Computed values

- Mn3ScGe2 (space group P6_3/mmc): r2SCAN absorption of a small sphere in water (400 to 700 nm) 15 μm²/μm³, absorption of a small sphere in water (700 to 1350 nm) 5.8 μm²/μm³
- Ta2TiC2 (space group C2/c): r2SCAN absorption of a small sphere in water (400 to 700 nm) 15 μm²/μm³, absorption of a small sphere in water (700 to 1350 nm) 5.6 μm²/μm³
- Au4Pt2La (space group I4/mmm): r2SCAN absorption of a small sphere in water (400 to 700 nm) 19 μm²/μm³, absorption of a small sphere in water (700 to 1350 nm) 4.3 μm²/μm³
- GaRuNiHf (space group F-43m): r2SCAN absorption of a small sphere in water (400 to 700 nm) 11 μm²/μm³, absorption of a small sphere in water (700 to 1350 nm) 6.5 μm²/μm³
- Cu5Pt6Ti (space group Cmmm): r2SCAN absorption of a small sphere in water (400 to 700 nm) 12 μm²/μm³, absorption of a small sphere in water (700 to 1350 nm) 4.1 μm²/μm³
- Ti4GeSiN2 (space group P-6m2): r2SCAN absorption of a small sphere in water (400 to 700 nm) 15 μm²/μm³, absorption of a small sphere in water (700 to 1350 nm) 5.7 μm²/μm³
- SrNi4Sn6 (space group I-42m): r2SCAN absorption of a small sphere in water (400 to 700 nm) 13 μm²/μm³, absorption of a small sphere in water (700 to 1350 nm) 6.2 μm²/μm³
- Sc4TcTl3 (space group P4/mmm): r2SCAN absorption of a small sphere in water (400 to 700 nm) 12 μm²/μm³, absorption of a small sphere in water (700 to 1350 nm) 5.2 μm²/μm³
- La5CaP6 (space group C2/m): r2SCAN+rVV10 absorption of a small sphere in water (400 to 700 nm) 13 μm²/μm³, absorption of a small sphere in water (700 to 1350 nm) 8.3 μm²/μm³
- Y2NS (space group R-3m): r2SCAN absorption of a small sphere in water (400 to 700 nm) 27 μm²/μm³, absorption of a small sphere in water (700 to 1350 nm) 14 μm²/μm³
- Y2ScAl2 (space group P4/mbm): r2SCAN absorption of a small sphere in water (400 to 700 nm) 27 μm²/μm³, absorption of a small sphere in water (700 to 1350 nm) 5.8 μm²/μm³
- Sr2Ga3Al5 (space group Ibam): r2SCAN absorption of a small sphere in water (400 to 700 nm) 9.3 μm²/μm³, absorption of a small sphere in water (700 to 1350 nm) 4.3 μm²/μm³
- TiHfCSe (space group P-3m1): r2SCAN absorption of a small sphere in water (400 to 700 nm) 19 μm²/μm³, absorption of a small sphere in water (700 to 1350 nm) 5.8 μm²/μm³
- Y5Te6 (space group C2/m): r2SCAN+rVV10 absorption of a small sphere in water (400 to 700 nm) 7.7 μm²/μm³, absorption of a small sphere in water (700 to 1350 nm) 24 μm²/μm³
- Ti2CoB2 (space group P4/mbm): r2SCAN absorption of a small sphere in water (400 to 700 nm) 10 μm²/μm³, absorption of a small sphere in water (700 to 1350 nm) 4.8 μm²/μm³
- TaMoGaC (space group P-3m1): r2SCAN absorption of a small sphere in water (400 to 700 nm) 12 μm²/μm³, absorption of a small sphere in water (700 to 1350 nm) 4.8 μm²/μm³